Computed values

Compound & Space group & Functional & Remark & Result \\
\hline
quartz (silica) & P3_221, No. 154 & DFT (LDA) & - & unit cell volume (9 atoms) 109.7 Å³ \\
Na6MgSe4 & P6_3mc, No. 186 & r2SCAN+rVV10 & - & conventional cell volume (Z = 2) 543.0 Å³; volume per atom 24.68 Å³ \\
ScGaO3 & R32 & DFT-PBEsol & - & unit cell volume (hexagonal axes) 320.4 Å³; number of atoms in the cell 30 \\
LaGaAl & P6/mmm, No. 191 & DFT (r2SCAN) & - & cell volume V (6 atoms) 148.4 Å³ \\
Na2Be4(B2O5)(BO3)2 & P1 & DFT-PBEsol & - & volume of the unit cell (Z = 8) 1618 Å³ \\
Zr2Ag2Zn15 & R-3m & DFT (r2SCAN) & - & unit-cell volume (hexagonal axes) 856.7 Å³; number of formula units Z 3; volume per atom 15.03 Å³ \\
SrCrNiP2 & F222, No. 22 & DFT (r2SCAN) & - & unit cell volume 345.1 Å³; number of atoms in the cell 20 \\
vacancy-ordered double perovskite Rb2WCl6 & Fm-3m, No. 225 & PET-MAD-S 1.6 (machine-learned potential) & - & unit cell volume 972.9 Å³; number of formula units Z 4; volume per atom 27.03 Å³ \\
chalcopyrite lithium indium telluride & - & DFT (LDA) & - & cell volume V 497.2 Å³; number of atoms in the cell 16 \\
Ca3Cd6BiSb2 & C2/m, No. 12 & DFT (r2SCAN) & - & unit cell volume (Z = 2) 613.5 Å³ \\
TaNb2Ge2 & P4/mbm, No. 127 & DFT-PBEsol & - & unit cell volume 163.1 Å³; number of formula units Z 2 \\
Au5Ag & Cmmm, No. 65 & DFT (LDA) & - & volume of the conventional unit cell 198.2 Å³; number of atoms in the cell 12 \\
Ta2O5 (tantalum pentoxide) & Pmmn, No. 59 & DFT-PBEsol & - & cell volume 193.5 Å³; number of formula units Z 2 \\
Al2Te4O11 & P21/c & hybrid DFT (HSE06) & - & cell volume V (34 atoms) 489.6 Å³ \\
Mo2STe3 & Pmn2_1, No. 31 & r2SCAN+rVV10+SOC & - & volume of the conventional unit cell 286.4 Å³; number of formula units Z 2; volume per atom 23.86 Å³ \\
SbOCl & P4/nmm & r2SCAN+rVV10 & - & cell volume V 106.1 Å³; number of formula units Z 2; volume per atom 17.69 Å³ \\
MoCu3Al2 & P4/mmm, No. 123 & DFT-PBEsol & - & unit cell volume (6 atoms) 77.37 Å³; volume per atom 12.89 Å³ \\
Pd5CdSe & P4/mmm & DFT (r2SCAN) & - & conventional cell volume 114.7 Å³; number of formula units Z 1 \\
TiIrSi & Pnma & DFT (r2SCAN) & - & cell volume (12 atoms) 173.5 Å³ \\
ScOCl (scandium oxychloride) & R-3m, No. 166 & r2SCAN+rVV10 & - & conventional cell volume (hexagonal axes, Z = 6) 291.8 Å³; volume per atom 16.21 Å³ \\
NiPtSe2 & P4_2/m, No. 84 & DFT (r2SCAN) & - & unit cell volume 295.0 Å³; number of formula units Z 4 \\
Cs4BiH & Cmc2_1, No. 36 & r2SCAN+rVV10 & - & cell volume V 1090 Å³; number of atoms in the cell 24 \\
La2Ru6InSi3 & Pmm2, No. 25 & MACE-MPA-0 (machine-learned potential) & doubtful: it relaxed to a cell whose proportions differ from the given one's by over 8% & volume of the unit cell (12 atoms) 219.3 Å³ \\
MgIr2Se6 & Cmmm, No. 65 & MACE-MPA-0 (machine-learned potential) & - & unit cell volume 818.3 Å³; number of atoms in the cell 36 \\